Within PBEsol, SrCaHgF6 (space group Imm2) is found to have a volume of the conventional unit cell (18 atoms) of 260.4 Å³ and a volume per atom of 14.46 Å³.
Within r2SCAN, Mg3SnTe4 (space group #166) is found to have a volume of the conventional unit cell (hexagonal axes, Z = 3) of 671.0 Å³.
terbium oxyselenide (space group #164) was studied in r2SCAN, where its volume of the conventional unit cell equals 87.55 Å³ and its number of formula units Z equals 1.
Within r2SCAN+D3(BJ), Lu2NbPO8 (space group #111) is found to have a volume of the conventional unit cell (12 atoms) of 132.4 Å³.
MnWO4 (space group P2/c) was studied in r2SCAN, where its volume of the conventional unit cell (12 atoms) equals 136.8 Å³.
silver (space group #229) was studied in PBE, where its volume of the conventional unit cell (2 atoms) equals 35.98 Å³.
Within r2SCAN, SrMg3Ga2 (space group #12) is found to have a volume of the conventional unit cell of 576.7 Å³ and a number of atoms in the cell of 24.
Mn2NiIr (space group P4/mmm) was studied in r2SCAN, where its volume of the conventional unit cell equals 51.32 Å³, its number of atoms in the cell equals 4 and its volume per atom equals 12.83 Å³.
Within r2SCAN+rVV10, Cu2CrBr6 (space group #148) is found to have a volume of the conventional unit cell (hexagonal axes) of 646.6 Å³ and a number of formula units Z of 3.
K3ScCl6 (space group #148) was studied in HSE06, where its volume of the conventional unit cell (hexagonal axes, Z = 3) equals 935.4 Å³.
A15 Nb3Pt was studied in PBEsol, where its volume of the conventional unit cell equals 134.9 Å³, its number of atoms in the cell equals 8 and its volume per atom equals 16.87 Å³.
KBiTeS (space group #160) was studied in vdW-DF3-opt2, where its volume of the conventional unit cell (hexagonal axes) equals 374.5 Å³, its number of atoms in the cell equals 12 and its volume per atom equals 31.21 Å³.